Q: What does r²SCAN give for rhombohedral Zn12Cu5La2 in #166?
A: The enthalpy of formation is -0.26 eV per atom.

Q: What does SevenNet-0 (machine-learned potential) give for orthorhombic ZrSrBa5O8 in #71?
A: The enthalpy of formation is -2.77 eV per atom.

Task: estimate the HSE06 result for trigonal W5SiN6 in #156.
Answer: enthalpy of formation -0.14 eV per atom

Task: estimate the r2SCAN+U result for triclinic Mo7GaSi15PO48 in #1.
Answer: enthalpy of formation -2.62 eV per atom

Q: What does SevenNet-l3i5 (machine-learned potential) give for Al2Cr2C3 in C2/m?
A: The enthalpy of formation is 0.06 eV per atom.

Q: What does PET-OMat-S (machine-learned potential) give for monoclinic PdZr4Si4 in #12?
A: The enthalpy of formation is -0.95 eV per atom.

Task: estimate the r²SCAN result for triclinic RbAsIF3 in #2.
Answer: enthalpy of formation -2.13 eV per atom

Q: What does PET-OMat-S (machine-learned potential) give for HfAu6Ga in P4/mmm (remark: doubtful: it relaxed to a cell whose proportions differ from the given one's by over 8%)?
A: The enthalpy of formation is -0.20 eV per atom.

Task: estimate the r2SCAN+rVV10 result for In4GaSb5 in Imm2 (remark: doubtful: it includes the strain energy of another functional's geometry).
Answer: enthalpy of formation -0.19 eV per atom

Q: What does r²SCAN give for monoclinic BeK2O2 in #14?
A: The enthalpy of formation is -2.01 eV per atom.

Task: estimate the r²SCAN result for orthorhombic Ti3Sc in #25.
Answer: enthalpy of formation 0.08 eV per atom

Q: What does r²SCAN give for CePt4B in P6/mmm?
A: The enthalpy of formation is -0.85 eV per atom.

Task: estimate the r²SCAN result for Sr3MgO in Pm-3m.
Answer: enthalpy of formation -1.17 eV per atom

Task: estimate the PBEsol result for tetragonal Mg4SSe2Te in #121.
Answer: enthalpy of formation -1.15 eV per atom

Task: estimate the r2SCANh result for cubic MoHf3N6 in #206.
Answer: enthalpy of formation -1.35 eV per atom

Task: estimate the r²SCAN result for tetragonal Ga2Zr2La in #139.
Answer: enthalpy of formation -0.49 eV per atom

Task: estimate the LDA result for orthorhombic ordered W0.75Mo0.25C in #25 (remark: doubtful: it includes the strain energy of another functional's geometry).
Answer: enthalpy of formation -0.25 eV per atom

Q: What does r²SCAN give for orthorhombic Ir3Mn in #65?
A: The enthalpy of formation is -0.24 eV per atom.

Q: What does r2SCAN+D3(BJ)-ATM give for trigonal Zr2C in #164?
A: The enthalpy of formation is -0.74 eV per atom.

Q: What does r²SCAN give for VAl4 in P21/m?
A: The enthalpy of formation is -0.24 eV per atom.

Q: What does r²SCAN give for hexagonal Ga2FeTi6 in #189?
A: The enthalpy of formation is -0.31 eV per atom.

Task: estimate the r²SCAN result for tetragonal InZrLu2O in #123.
Answer: enthalpy of formation -1.38 eV per atom

Task: estimate the r2SCAN+rVV10 result for orthorhombic Bi2SrTe4 in #63.
Answer: enthalpy of formation -0.70 eV per atom

Task: estimate the r2SCAN+rVV10 result for Tl2BaGeBr6 in P21/c.
Answer: enthalpy of formation -1.26 eV per atom

Task: estimate the r2SCAN+rVV10 result for trigonal BiSn2Rb2As in #156.
Answer: enthalpy of formation -0.40 eV per atom

Task: estimate the r²SCAN result for tetragonal Ga2Fe in #123.
Answer: enthalpy of formation -0.09 eV per atom

Task: estimate the r²SCAN result for orthorhombic OsCaB2 in #62.
Answer: enthalpy of formation -0.31 eV per atom

Q: What does LDA give for NiZnGa in Amm2?
A: The enthalpy of formation is -0.30 eV per atom.

Q: What does PBEsol+D3(BJ) give for orthorhombic ordered MgS0.2Se0.8 in #71 (remark: doubtful: it includes the strain energy of another functional's geometry)?
A: The enthalpy of formation is -1.42 eV per atom.

Q: What does LDA give for orthorhombic MoHg3N4 in #31 (remark: doubtful: it includes the strain energy of another functional's geometry)?
A: The enthalpy of formation is 0.31 eV per atom.

Q: What does r2SCAN+U give for BaFeOsO6 in P312?
A: The enthalpy of formation is -1.82 eV per atom.

Q: What does r2SCAN+rVV10 give for monoclinic AuPb5Cl12 in #12?
A: The enthalpy of formation is -1.19 eV per atom.